First-principles data

With r2SCAN, we obtain for Ta4V3CrFe4 (P2/m) a Cr-site bond length averaged over the 6 nearest neighbours of 2.407 Å.
Calculations on Y$_{7}$HfSi$_{8}$O$_{28}$ (#1) with r2SCAN yield a V/N of 12.8 A^3/atom.